Computed values

According to DFT-HSE06, neutral V$_{Ge}$ (site 13 of 15) in monoclinic ordered Ge$_{0.9375}$Si$_{0.0625}$ (Cm) (64-atom cell, Ge-rich) (remark: doubtful: it includes the strain energy of another functional's geometry) has an E$_{f}$ of 3.3 eV.

According to SCAN+rVV10, tetragonal La$_{2}$InCd (P4/mmm) has a mean density of states in a window of roughly ±0.2 eV centred on E$_{F}$ of 1.012 states/eV per atom and a mean Fermi velocity ⟨v$_{F}$⟩ of 2.576 10⁵ m/s.